- InNb8 (I4/mmm): PET-OMAD-S (machine-learned potential) C44 26.42 GPa, Poisson's ratio (Hill) 0.417, isotropic aggregate V_P 4.472 km/s, polycrystalline transverse sound velocity 1.687 km/s, Debye characteristic temperature from elastic data 217.4 K
- CoH6C4O6 (P2_1/c): r2SCAN+U+rVV10 bulk modulus 14 GPa